| Crystal | Symmetry | Theory | Remark | Result |
|---|---|---|---|---|
| La<sub>8</sub>N<sub>4</sub>O<sub>3</sub> | C2/m | r2SCAN | - | total magnetic moment per atom 0.1 μ_B/atom |
| Pt2AuS4 | P2/m | r2SCAN | - | vibrational Helmholtz energy A<sub>vib</sub> at 50 K 40 meV/atom; vibrational Helmholtz energy A<sub>vib</sub> at 100 K 36 meV/atom; vibrational Helmholtz energy A<sub>vib</sub> at 200 K 19 meV/atom; vibrational Helmholtz energy A<sub>vib</sub> at 298 K -8 meV/atom; vibrational Helmholtz energy A<sub>vib</sub> at 600 K -132 meV/atom; vibrational Helmholtz energy A<sub>vib</sub> at 1000 K -354 meV/atom |
| Ba<sub>3</sub>CuO<sub>9</sub>Ta<sub>2</sub> | C2/m | r2SCAN | elastically unstable | C11 290 GPa; C12 89.5 GPa; C13 91.2 GPa; C22 243 GPa; C23 79.0 GPa; C33 280 GPa |
| Cu<sub>2</sub>Ga<sub>2</sub>La<sub>2</sub>Y | R-3m | r2SCAN | - | size of the Ga NMR quadrupolar coupling C<sub>Q</sub> 25.2 MHz; highest NQR transition frequency for Ga 12.6 MHz |